Computed values

Sr2Au2Sb (#12)
functional: r²SCAN+rVV10
reflectance dip wavelength: 550 nm
reflectivity at the dip: 41 %

TiRhZn2 (#11)
functional: r2SCAN meta-GGA
reflectance dip wavelength: 470 nm
reflectivity at the dip: 48 %

NbGe2 (I4/mmm)
functional: r2SCAN meta-GGA
reflectance dip wavelength: 630 nm
reflectivity at the dip: 52 %

Ca4AlP (P2/c)
functional: r2SCAN meta-GGA
reflectance dip wavelength: 460 nm
reflectivity at the dip: 26 %

HfTiMo4 (F-43m)
functional: r2SCAN meta-GGA
reflectance dip wavelength: 440 nm
reflectivity at the dip: 59 %

Ti6CoNi2 (#38)
functional: r2SCAN meta-GGA
reflectance dip wavelength: 670 nm
reflectivity at the dip: 51 %

BaCuBi (P-6m2)
functional: r²SCAN+rVV10
reflectance dip wavelength: 470 nm
reflectivity at the dip: 35 %

Y2AuAs (#63)
functional: r2SCAN meta-GGA
reflectance dip wavelength: 620 nm
reflectivity at the dip: 35 %

Ca2NiPt3Sb4 (#115)
functional: r2SCAN meta-GGA
reflectance dip wavelength: 510 nm
reflectivity at the dip: 37 %

Ni2IrPd (R-3m)
functional: r2SCAN meta-GGA
reflectance dip wavelength: 460 nm
reflectivity at the dip: 64 %

Mg6InSn2 (Immm)
functional: r2SCAN meta-GGA
reflectance dip wavelength: 720 nm
reflectivity at the dip: 71 %

Fe5Co3 (Immm)
functional: r2SCAN meta-GGA
reflectance dip wavelength: 480 nm
reflectivity at the dip: 50 %

PtIn7GeO8 (#216)
functional: r2SCAN meta-GGA
reflectance dip wavelength: 500 nm
reflectivity at the dip: 22 %

SrAuGe3 (#107)
functional: r2SCAN meta-GGA
reflectance dip wavelength: 600 nm
reflectivity at the dip: 52 %

HfNiPd (#107)
functional: r2SCAN meta-GGA
reflectance dip wavelength: 520 nm
reflectivity at the dip: 36 %

Ba3Ag2In (#65)
functional: r2SCAN meta-GGA
reflectance dip wavelength: 570 nm
reflectivity at the dip: 35 %

BaAu3In3 (#59)
functional: r2SCAN meta-GGA
reflectance dip wavelength: 550 nm
reflectivity at the dip: 57 %

TaV5 (#194)
functional: r2SCAN meta-GGA
reflectance dip wavelength: 400 nm
reflectivity at the dip: 54 %

La3Pt4Ge2 (#12)
functional: r2SCAN meta-GGA
reflectance dip wavelength: 490 nm
reflectivity at the dip: 38 %

Sn2SbTe (#166)
functional: r²SCAN+rVV10
reflectance dip wavelength: 610 nm
reflectivity at the dip: 71 %

InZrS2 (#164)
functional: r2SCAN meta-GGA
reflectance dip wavelength: 610 nm
reflectivity at the dip: 16 %

Cs2Y2Bi2S (#139)
functional: r²SCAN+rVV10
reflectance dip wavelength: 430 nm
reflectivity at the dip: 29 %

BaCuP2 (#63)
functional: r2SCAN meta-GGA
reflectance dip wavelength: 510 nm
reflectivity at the dip: 33 %

Zr8Cu (#139)
functional: r2SCAN meta-GGA
reflectance dip wavelength: 530 nm
reflectivity at the dip: 53 %

HfZr2IrAg2Al3 (#38)
functional: r2SCAN meta-GGA
reflectance dip wavelength: 400 nm
reflectivity at the dip: 40 %

MgMnZn4 (#216)
functional: r2SCAN meta-GGA
reflectance dip wavelength: 400 nm
reflectivity at the dip: 60 %

Ti2RuAl (#123)
functional: r2SCAN meta-GGA
reflectance dip wavelength: 410 nm
reflectivity at the dip: 51 %

CrCl2F4 (#12)
functional: r²SCAN+rVV10
reflectance dip wavelength: 520 nm
reflectivity at the dip: 11 %

ReIr (P-6m2)
functional: r2SCAN meta-GGA
reflectance dip wavelength: 720 nm
reflectivity at the dip: 49 %

NiPdGaAl (F-43m)
functional: r2SCAN meta-GGA
reflectance dip wavelength: 560 nm
reflectivity at the dip: 29 %

LaRhPt (P-6m2)
functional: r2SCAN meta-GGA
reflectance dip wavelength: 420 nm
reflectivity at the dip: 53 %

YZrRu2 (#225)
functional: r2SCAN meta-GGA
reflectance dip wavelength: 480 nm
reflectivity at the dip: 40 %